According to r2SCAN+rVV10, Cu2HgGeTe2Se2 in #5 has a cell volume of 406.9 Å³ and a number of atoms in the cell of 16. At the r²SCAN level, KMnS2 in I-42d shows a cell volume (Z = 4) of 382.2 Å³ and a volume per atom of 23.89 Å³. According to DFT-LDA, SrSnTe2 in P4/mmm has a cell volume (4 atoms) of 131.1 Å³. At the GGA-PBEsol level, Bi2Se2Te in #71 shows a cell volume (Z = 2) of 334.2 Å³. According to GGA-PBEsol, LaRh2Zn3 in #191 has a cell volume of 102.1 Å³ and a number of atoms in the cell of 6. At the optB88-vdW level, GaAlIn2NAs3 in #25 shows a cell volume (Z = 1) of 184.5 Å³ and a volume per atom of 23.06 Å³. According to DFT-LDA, CSe2 in Pbcn has a cell volume of 304.3 Å³, a number of atoms in the cell of 12 and a volume per atom of 25.36 Å³. According to SevenNet-l3i5 (machine-learned potential), Ag2TaAsO6 in P-1 has a cell volume of 305.6 Å³ and a number of atoms in the cell of 20. According to WC, Zn4SSe2Te in #25 has a cell volume of 187.4 Å³ and a number of formula units Z of 1. According to HSE, FeRh2In in P4/mmm has a cell volume of 60.03 Å³ and a number of atoms in the cell of 4. According to r²SCAN, CaZnSnAs2 in #36 has a cell volume of 493.8 Å³, a number of formula units Z of 4 and a volume per atom of 24.69 Å³. At the r2SCAN+rVV10 level, PtI3Br in #9 shows a cell volume (20 atoms) of 680.4 Å³. According to r2SCAN-L, B2 InLa has a cell volume (Z = 1) of 61.93 Å³ and a volume per atom of 30.97 Å³. According to GGA-PBE, Ti2N2O in #36 has a cell volume of 333.9 Å³ and a number of atoms in the cell of 20. According to r2SCAN+rVV10, BaSrCuAl in #160 has a cell volume (hexagonal axes, 12 atoms) of 427.1 Å³. At the MACE-MPA-0 (machine-learned potential) level, Cr2PAs in #31 shows a cell volume (8 atoms) of 107.6 Å³. At the GGA-PBEsol level, SrS3 in #113 shows a cell volume (Z = 2) of 170.2 Å³. At the GGA-PBEsol level, Ti5VC6 in P-3m1 shows a cell volume (12 atoms) of 116.1 Å³. According to r²SCAN, EuBi2O4Br in #123 has a cell volume of 142.2 Å³ and a number of atoms in the cell of 8. According to SevenNet-l3i5+D3(BJ) (machine-learned potential), rhombohedral Sb2Se3 has a cell volume (hexagonal axes, Z = 3) of 388.5 Å³. According to HISS, TaMoSi2C4 in #156 has a cell volume of 94.13 Å³, a number of formula units Z of 1 and a volume per atom of 11.77 Å³. At the PBE+U level, KNiP3O9 in #146 shows a cell volume (hexagonal axes) of 642.2 Å³ and a number of atoms in the cell of 42. According to HSE, Dion–Jacobson RbCa2Ta3O10 has a cell volume (Z = 1) of 231.2 Å³. According to HSEsol, Zr2Ru3CoSi2Ge in #38 has a cell volume of 261.1 Å³ and a number of atoms in the cell of 18. According to r²SCAN, Ni3Be2Si2 in R3m has a cell volume (hexagonal axes) of 221.1 Å³, a number of atoms in the cell of 21 and a volume per atom of 10.53 Å³. At the r2SCAN+rVV10 level, C6H13Cl2CoN5O4 in #2 shows a cell volume of 588.4 Å³ and a number of formula units Z of 2. At the RPBE level, ScAlN2 in P-4m2 shows a cell volume of 50.83 Å³ and a number of atoms in the cell of 4. According to r²SCAN, La5AgGa2 in #140 has a cell volume of 974.7 Å³ and a number of formula units Z of 4. According to r2SCAN+SOC, Ca5In4Al in #123 has a cell volume (10 atoms) of 277.5 Å³ and a volume per atom of 27.75 Å³. At the r²SCAN level, CsLiI2 in #129 shows a cell volume of 336.7 Å³, a number of atoms in the cell of 8 and a volume per atom of 42.09 Å³. According to PET-OMat-S (machine-learned potential), Zr3Nb2N5 in #12 has a cell volume (20 atoms) of 233.8 Å³. At the r²SCAN level, MgTiV2N4 in #164 shows a cell volume of 71.92 Å³ and a number of formula units Z of 1.